Computed values

- Y$_{2}$Hf$_{2}$O$_{5}$Se$_{2}$ [#139], positive charge carriers (holes): HSE06+SOC S (300 K, doping 1e+18 cm⁻³) 466 μV K⁻¹, S (300 K, doping 1e+19 cm⁻³) 268 μV K⁻¹, S (300 K, doping 1e+20 cm⁻³) 81 μV K⁻¹, S (300 K, doping 1e+21 cm⁻³) 15 μV K⁻¹
- sodalite-type tetracalcium trialuminate, positive charge carriers (holes): r2SCAN+SOC (remark: The holes are so heavy that they may hop rather than move in bands, which the calculation assumes) S (600 K, doping 1e+18 cm⁻³) 918 μV K⁻¹, S (600 K, doping 1e+19 cm⁻³) 720 μV K⁻¹, S (600 K, doping 1e+20 cm⁻³) 522 μV K⁻¹, S (600 K, doping 1e+21 cm⁻³) 327 μV K⁻¹
- RbTlY2S4 [P-6m2]: r2SCAN+rVV10 effective mass of holes in the a–b plane 1.9 m0, c-axis hole mass m$_{h}$,c 0.47 m0
- BaIr$_{2}$Si$_{9}$ (010) [#15], terminated by a half layer of Si, with Ba beneath: DFT (r2SCAN) E$_{vac}$ − E$_{F}$ 4.74 eV
- calcium orthostannate [#55], wavelength: 193, thickness: 2000, diameter: 50, bias: 3, gap: HSE06, bands: semilocal, shift: 1.24: a photodiode's simulation (drift-diffusion from r2SCAN and HSE06, with an input set by hand) (remark: with an input set by hand) photodiode f$_{3dB}$ 6.89 GHz, photodiode quantum efficiency (QE) at 193 nm 100 %, bandwidth-efficiency product 6.89 GHz, saturation photocurrent density 689.3 A/cm²
- wurtzite BP [P63mc], +1.6% uniaxial strain along [11-20]: GFN1-xTB (tight binding) lowest optical-branch frequency at the BZ center (negative for an imaginary mode) 190.6 1/cm
- TiNbCo4 [F-43m], 1 + 1 superlattice: DFT-PBEsol formation energy -0.25 eV atom⁻¹
- La3Ni7B2 [R-3m]: DFT (r2SCAN) formation energy -0.36 eV atom⁻¹